First-principles data

Ca₂RuBiO₆ in Fm3̄m by MACE-MPA-0 (machine-learned potential) => ΔEf -1.75 eV atom⁻¹
Ba₁₆Co₁₅FeO₄₈ in P1 by r²SCAN+U => ΔEf -1.97 eV atom⁻¹
Pd₂Al₃Sn in Pn3̄m by r²SCAN => ΔEf -0.55 eV atom⁻¹
In5As4Sb in I-4 by r²SCAN => ΔEf -0.35 eV atom⁻¹
A15 trichromium silicide by r²SCAN => ΔEf -0.16 eV atom⁻¹; vs lab value: formation enthalpy = -30 kcal/mol (298 K)
Li₂SnSe₂Cl₂ in R3̄m by r²SCAN => ΔEf -1.33 eV atom⁻¹
ordered Mg₀.₄Cd₀.₄Hg₀.₂S in Cm by HSE06 => ΔEf -0.99 eV atom⁻¹
Hf₂ZrWNi₂Si₆ in Cm by SevenNet-0 (machine-learned potential) => ΔEf -0.45 eV atom⁻¹
GdHg₃ in P6₃/mmc by r²SCAN => ΔEf -0.41 eV atom⁻¹
C₁₀H₁₂BrNO₂ in P2₁ by r²SCAN+rVV10 => ΔEf -0.22 eV atom⁻¹
Sr₂HgSb₂ in Cmc2₁ by r²SCAN+rVV10 => ΔEf -0.96 eV atom⁻¹
RbCuO in Cmcm by r²SCAN+U => ΔEf -1.11 eV atom⁻¹
α-rhodium(III) oxide by r²SCAN => ΔEf -0.89 eV atom⁻¹; vs lab value: Rh2O3 (phase not stated): formation enthalpy = -382.39 kJ/mol (298 K)
Cs₆CdPb₈ in Pa3̄ by r²SCAN+rVV10 => ΔEf -0.31 eV atom⁻¹
ordered Hf₀.₇₅Ti₀.₂₅V₂ in Cm by r²SCAN => ΔEf 0.05 eV atom⁻¹
LaLuAg2O2 in Imma by MACE-MPA-0 (machine-learned potential) => ΔEf -2.13 eV atom⁻¹